DFT results

SnSi₃ (space group #115)
functional: PBEsol
unit-cell volume: 92.78 Å³
number of formula units Z: 1

Zr2Hg (space group I4/mmm)
functional: r2SCAN
unit-cell volume (6 atoms): 132.7 Å³
volume per atom: 22.12 Å³

scheelite-type SrMoO₄
functional: HSEsol
unit-cell volume: 340.3 Å³
number of atoms in the cell: 24

Cr₃O (space group #163)
functional: PET-OMAD-S (machine-learned potential)
unit-cell volume (Z = 4): 159.0 Å³

Ba2Pd7In12 (space group P-6)
functional: r2SCAN
unit-cell volume: 465.8 Å³
number of formula units Z: 1

RhCu₈ (space group #139)
functional: r2SCAN
unit-cell volume (18 atoms): 211.5 Å³

Ni2In-type BaH₂
functional: r2SCAN
unit-cell volume (6 atoms): 102.3 Å³

Ru₄Ir₃ (space group #166)
functional: PET-OMat-S (machine-learned potential)
unit-cell volume (hexagonal axes, Z = 3): 296.1 Å³

SrCaTi₂O₆ (space group #225)
functional: PBEsol
unit-cell volume: 462.5 Å³
number of formula units Z: 4

NaMg4As3 (space group R-3m)
functional: mBEEF
unit-cell volume (hexagonal axes, 24 atoms): 549.2 Å³

Fe2RuAl3 (space group P4/mmm)
functional: HSEsol
remark: doubtful: it relaxed to a cell whose proportions differ from the given one's by over 8%
unit-cell volume: 77.38 Å³
number of formula units Z: 1

LaNiGa (space group #12)
functional: r2SCAN
unit-cell volume (12 atoms): 247.0 Å³